| crystal | symmetry | case | method | remark | result |
|---|---|---|---|---|---|
| Li2SiTe3 | Cmc21 | - | r2SCAN+rVV10 shifted to the HSE06 gap | - | computed blueshift of the absorption onset from the bandgap 0.40 eV; direct absorption onset at α = 10 μm⁻¹ 2.76 eV; α at 589 nm (direct transitions only) 0.00 per μm; limiting efficiency of a 0.5-micrometre-thick solar cell based on the direct absorption spectrum 12.1 % |
| BaYSe2F | P4/mmm | - | PET-MAD-S 1.6 (machine-learned potential) | - | frequency of the lowest Γ-point optical mode (negative values denote imaginary frequencies) 45.79 cm^-1 |
| Cu2GaTeS2 | Cc | - | r²SCAN | - | shear modulus 27.0 GPa; Young's modulus 72.2 GPa; Poisson ratio 0.34; D_calc 5.20 g/cc; bulk modulus 73.1 GPa; universal elastic anisotropy (AU) 0.93 |
| La2Zn2Si | C2/m | - | r²SCAN | - | atomic volume 24.5 A^3/atom |
| MgAl3O | Pm-3m | - | HSE06 | - | formation energy per atom -0.22 eV atom⁻¹ |
| BaLaB12 | Fm-3m | - | r²SCAN | - | imaginary part of the interband dielectric function at 3 eV 6.5; imaginary part of the interband dielectric function at 5 eV 7.1 |
| corundum (Al2O3) | - | pair made of aluminum-site germanium and an oxygen vacancy | HSE06 | Ge_Al–v_O(-3) can rearrange into a lower defect; Ge_Al–v_O can rearrange into a lower defect | (2−/3−) level relative to the valence band maximum 7.03 eV; (2−/3−) level's depth below the conduction band minimum 1.08 eV |
| Ba6Au3AsP2 | Immm | - | PET-OMat-S+D3(BJ) (machine-learned potential) | - | isotropic shear modulus μ (Hill approximation) 21.53 GPa; isotropic Young's modulus in the Voigt–Reuss–Hill (VRH) scheme 54.63 GPa; Γ-point frequency of the computational cell's topmost phonon branch 168.9 cm^-1; alloy formation enthalpy from the Fm-3m parent compounds Ba2AuP and Ba2AuAs -0.426 meV/atom; polycrystalline Poisson's ratio ν (Hill average) 0.269; polycrystalline longitudinal elastic wave velocity vl 3.103 km/s |
| CaMgPd | Pnma | - | r²SCAN | - | elastic stiffness constant C44 33.4 GPa; elastic stiffness constant C55 20.3 GPa; elastic stiffness constant C66 27.4 GPa |
| LaMgSi2 | I41/amd | - | r²SCAN | - | product of resistivity and electron mean free path along the least favourable axis 57.9 ×10⁻¹⁶ Ω m² |
| alpha-MnO2 | - | at 600 K | r2SCAN+U | - | median group velocity of heat-carrying phonons along the direction of lowest thermal conductivity 3.1 km/s; median relaxation time τ of the heat carriers in the most thermally resistive direction 17 ps |
| TaMo2W3Al2 | C2 | - | r²SCAN | - | computed electronic band gap 0.00 eV |